PET-OMat-S (machine-learned potential) gives a (010) slab of NiPuC2 (space group Amm2) (film 4.5 angstroms in thickness) a surface energy of 1.84 J/m2. r²SCAN predicts that a (102) slab of In2Au2Mg (space group Pmmn) has a surface energy of 0.78 J/m2. GGA-PBEsol gives a (010) slab of Ag2Sr2Ge (space group C2/c) (film 8.9 angstroms in thickness) a surface energy of 0.75 J/m2. r²SCAN predicts that the (02-21) surface of Ir2GaGe2 (space group P-3m1) has a surface energy of 1.00 J/m2. r²SCAN predicts that the (2-11) surface of Cs14Ag7Bi6AuCl42 (space group P-1) has a surface energy of 0.21 J/m2. r²SCAN predicts that a (110) slab of AlZn11Y (space group Imm2) has a surface energy of 1.04 J/m2. r²SCAN predicts that the (010) surface of CuAu2NbTeSe3 (space group Cm) has a surface energy of 0.43 J/m2. r²SCAN gives a (01-15) slab of Zn15CdCu20Mg3Ca (space group R3m) a surface energy of 1.05 J/m2.